Simulation summary

Calculations on the (041) facet of orthorhombic Ti2VAl (Cmcm, No. 63) with DFT (r2SCAN) yield a work function φ of 3.92 eV. Calculations on the (001) facet of tetragonal ordered Hf0.5Ti0.5CuSn2 (P4mm, No. 99) (top layer Ti, then Sn) with DFT (r2SCAN) yield a work function φ of 3.85 eV. Calculations on the (301) facet of tetragonal In8Sn (I4/mmm, No. 139) with DFT (r2SCAN) yield a work function φ of 3.79 eV. Calculations on the (10-11) facet of hexagonal CaPd5 (P6/mmm, No. 191) (top layer Pd, then Pd and Pd) with DFT (r2SCAN) yield a work function φ of 4.57 eV. Calculations on the (100) facet of A15 Nb3Pt (Pm-3n, No. 223) (top layer Nb, then Nb2Pt) with DFT (r2SCAN) yield a work function φ of 3.77 eV. Calculations on the (100) facet of tetragonal LaRhPdSi2 (I-4m2, No. 119) (4.1 Å film) with DFT (r2SCAN) yield a work function φ of 3.85 eV. With r2SCAN+rVV10, we obtain for the (2-12) facet of triclinic Hg8Bi (P-1, No. 2) a work function φ of 4.25 eV. With DFT (r2SCAN), we obtain for the (10-11) facet of hexagonal LaRh3PtB (P6/mmm, No. 191) a work function φ of 3.75 eV. With DFT (r2SCAN), we obtain for the (10-10) facet of hexagonal Ho5Tl4 (P63/mcm, No. 193) a work function φ of 3.86 eV. With DFT (r2SCAN), we obtain for the (10-11) facet of rhombohedral ScTiN2 (R-3m, No. 166) (top layer N, then Ti) a work function φ of 4.95 eV. With DFT (r2SCAN), we obtain for the (100) surface of Hf4CuP (P4/mcc) (ending in Hf over Hf and P) a work function φ of 3.61 eV. Calculations on the (10-11) facet of rhombohedral Y2SnSb (R-3m, No. 166) with DFT (r2SCAN) yield a work function φ of 3.06 eV. Calculations on the (111) facet of cubic Sc6Ga2O (Fm-3m, No. 225) (top layer a half-occupied layer of O, then Sc3Ga) with DFT (r2SCAN) yield a work function φ of 3.77 eV. Calculations on the (10-12) facet of AlB2-type zirconium diboride (P6/mmm, No. 191) with DFT (LDA) yield a work function φ of 4.13 eV. In experiments on ZrB2 (P6/mmm), the work function is 3.74 eV (298 K). Calculations on the (10-10) facet of trigonal YGa3Al2 (P-3m1, No. 164) (15.7 Å film) with MS0 yield a work function φ of 4.17 eV. With DFT (r2SCAN), we obtain for the (101) facet of tetragonal Fe7Zn (I4/mmm, No. 139) (top layer Fe, then Fe, Fe, Fe, Fe, Fe and Fe) a work function φ of 4.04 eV.